Simulation summary

Within r²SCAN, Zn$_{2}$TiO$_{4}$ [Imma] (remark: has imaginary modes) is found to have a lowest phonon frequency ω$_{min}$ (imaginary shown as negative) of -22 1/cm, a max. phonon frequency of 732 1/cm and a highest Γ-point LO phonon wavenumber of 732 1/cm.

Within r2SCAN+rVV10 shifted to the HSE06 gap, Rb$_{2}$BeSiSe$_{4}$ [Fddd] is found to have a lowest photon energy with direct absorption coefficient α$_{dir}$ ≥ 1 μm⁻¹ of 3.72 eV, a computed absorption onset energy minus bandgap of 0.44 eV, a lowest photon energy with direct absorption coefficient α$_{dir}$ ≥ 10 μm⁻¹ of 4.54 eV, a direct absorption coefficient at 589 nm of 0.00 per μm and a limiting efficiency of a 0.5-micrometre-thick solar cell based on the direct absorption spectrum of 0.5 %.

Within r²SCAN, C15 YRh$_{2}$ is found to have a highest Γ-point phonon frequency without LO–TO splitting of 261 1/cm, a frequency of the lowest-lying optical mode of 72 1/cm and an in-phase vibration frequency of Y and its periodic replicas of 141.9 1/cm.

Within r²SCAN, TiNbVZn [P4mm] is found to have a zz component of the Ti electric-field-gradient tensor in its principal axis system of 0.82 ×10²¹ V/m², a titanium electric field gradient (EFG) asymmetry parameter of 0.00, an absolute value of eQV_zz/h at the titanium nucleus of 4.92 MHz, a highest zero-field quadrupole resonance frequency of the Ti nuclei of 1.05 MHz, a zz component of the Nb electric-field-gradient tensor in its principal axis system of 6.37 ×10²¹ V/m² and a niobium electric field gradient (EFG) asymmetry parameter of 0.00.

Within r2SCAN+rVV10, InN(10$\bar{1}$0) (P6$_{3}$mc) with a WN(10$\bar{1}$0) (P$\bar{6}$m2) overlayer (remark: this method failed a lab check: work of separation) is found to have a work of separation of 2.04 J/m^2.

Ba$_{5}$AuI$_{5}$ [C2/m] was studied in HSE, where its max abs(m) in Au atomic spheres equals 0.10 Bohr magnetons.

Within r²SCAN, HfPd$_{6}$Cu$_{2}$ [C2/m] is found to have an occupation n_5d per Hf atom of 2.8, a DOS-weighted average of E − E$_{F}$ over occupied Hf 5d states of -3.42 eV, an occupation n_4d per Pd atom of 9.3, a DOS-weighted average of E − E$_{F}$ over occupied Pd 4d states of -2.98 eV, an occupation n_3d per Cu atom of 9.7 and a DOS-weighted average of E − E$_{F}$ over occupied Cu 3d states of -2.49 eV.

Within r²SCAN, Ti$_{5}$Al$_{2}$ [C2/m] is found to have a zz component of the Al electric-field-gradient tensor in its principal axis system of 1.16 ×10²¹ V/m², an aluminum electric field gradient (EFG) asymmetry parameter of 0.48, an absolute value of eQV_zz/h at the aluminum nucleus of 4.12 MHz and a highest zero-field quadrupole resonance frequency of the Al nuclei of 1.19 MHz.